Calculated properties

| crystal | symmetry | functional | result |
|---|---|---|---|
| HfNbCN | P4/mmm | SevenNet-l3i5 (machine-learned potential) | volume of the conventional unit cell 46.31 Å³; number of formula units Z 1; volume per atom 11.58 Å³ |
| Y<sub>2</sub>ZnPd<sub>3</sub> | R-3m | hybrid DFT (HSE06) | volume of the conventional unit cell (hexagonal axes) 337.8 Å³; number of formula units Z 3 |
| zinc-blende ZnSe | F-43m | r2SCAN+rVV10 | volume of the conventional unit cell 179.4 Å³; number of formula units Z 4; volume per atom 22.43 Å³ |
| GeSi<sub>3</sub>C<sub>4</sub> | Cm | PET-OMAD-S (machine-learned potential) | volume of the conventional unit cell 171.5 Å³; number of formula units Z 2; volume per atom 10.72 Å³ |
| ScTi | P-6m2 | DFT (PBE) | volume of the conventional unit cell 41.10 Å³; number of formula units Z 1 |
| K<sub>3</sub>Ta<sub>2</sub>NbSe<sub>9</sub> | P4/mmm | DFT (PBEsol) | volume of the conventional unit cell 386.1 Å³; number of atoms in the cell 15 |
| PdGaGeIrTe<sub>2</sub> | Pca2<sub>1</sub> | rev-vdW-DF2 | volume of the conventional unit cell 492.7 Å³; number of formula units Z 4 |
| PtSe | P4<sub>2</sub>/mmc | DFT (r2SCAN) | volume of the conventional unit cell (Z = 2) 86.60 Å³ |
| Cd<sub>5</sub>Al<sub>3</sub> | Amm2 | PET-OMat-S (machine-learned potential) | volume of the conventional unit cell 341.5 Å³; number of atoms in the cell 16 |
| B2 CuPd | Pm-3m | EAM (force field) | volume of the conventional unit cell (2 atoms) 27.31 Å³ |
| BaIn<sub>6</sub>Pb<sub>2</sub> | P4/mmm | r2SCAN+SOC | volume of the conventional unit cell (Z = 1) 273.2 Å³ |
| W3Ti2 | I4/mmm | SevenNet-0 (machine-learned potential) | volume of the conventional unit cell (Z = 2) 160.4 Å³; volume per atom 16.04 Å³ |
| LaYPt<sub>2</sub> | Amm2 | r2SCAN+SOC | volume of the conventional unit cell 189.0 Å³; number of atoms in the cell 8 |
| CaY<sub>2</sub>Cu<sub>4</sub>Ga<sub>2</sub> | C2/m | DFT (r2SCAN) | volume of the conventional unit cell 343.6 Å³; number of atoms in the cell 18; volume per atom 19.09 Å³ |
| MgPbCdZnTe<sub>4</sub> | P2/m | DFT (PBEsol) | volume of the conventional unit cell (Z = 1) 220.1 Å³ |
| hexagonal trilithium antimonide | - | DFT (PBE) | volume of the conventional unit cell (8 atoms) 158.0 Å³ |
| Li<sub>2</sub>PbGeS<sub>4</sub> | I-4 | PBE+D3 | volume of the conventional unit cell (Z = 2) 381.8 Å³ |
| Pb2HgSnS4 | Pmm2 | SevenNet-l3i5 (machine-learned potential) | volume of the conventional unit cell 201.8 Å³; number of formula units Z 1; volume per atom 25.23 Å³ |
| KDyP<sub>2</sub>O<sub>7</sub>·2H<sub>2</sub>O | P2<sub>1</sub>/c | DFT (r2SCAN) | volume of the conventional unit cell 831.0 Å³; number of atoms in the cell 68 |
| MgIrPd2B | P4/mmm | DFT (r2SCAN) | volume of the conventional unit cell (5 atoms) 70.40 Å³ |
| RbNaTe | P4/nmm | DFT (PBE) | volume of the conventional unit cell 230.1 Å³; number of atoms in the cell 6 |
| Hg<sub>2</sub>Mg<sub>3</sub>S<sub>2</sub>Te<sub>3</sub> | Cm | DFT (PBEsol) | volume of the conventional unit cell 594.9 Å³; number of formula units Z 2 |
| Ba<sub>3</sub>Zr<sub>2</sub>Se<sub>7</sub> | I4/mmm | r2SCAN+rVV10 | volume of the conventional unit cell 722.9 Å³; number of atoms in the cell 24 |
| Y<sub>2</sub>GaC | R-3m | PET-OMat-S (machine-learned potential) | volume of the conventional unit cell (hexagonal axes) 256.6 Å³; number of formula units Z 3 |